Calculated properties

Compound & Space group & Functional & Result \\
\hline
Al1 Co2 Ta1 & Fm$\bar{3}$m & optB88-vdW & cell volume V 211.6 Å³; number of formula units Z 4 \\
Ge2 Mn2 Ni3 & P$\bar{4}$m2 & r2SCAN & cell volume (7 atoms) 91.49 Å³; volume per atom 13.07 Å³ \\
Li3NiGa2 & I41/amd & r2SCAN & volume of the conventional unit cell (Z = 4) 315.4 Å³; volume per atom 13.14 Å³ \\
Cl1 Ga1 O1 & P4/nmm & r2SCAN+rVV10 & cell volume V 111.0 Å³; number of formula units Z 2; volume per atom 18.50 Å³ \\
Be3 Rh1 & P6$_3$/mmc & r2SCAN & volume of the unit cell 74.64 Å³; number of atoms in the cell 8; volume per atom 9.330 Å³ \\
Al2 As2 Ga1 P1 & I$\bar{4}$m2 & r2SCAN & volume of the conventional unit cell 264.0 Å³; number of formula units Z 2; volume per atom 22.00 Å³ \\
Al15 Ca2 Sr2 & R$\bar{3}$m & r2SCAN & unit cell volume (hexagonal axes, 57 atoms) 1159 Å³ \\
La2Cu2Al5Ga & Amm2 & MACE-MPA-0 (machine-learned potential) & cell volume 393.7 Å³; number of formula units Z 2 \\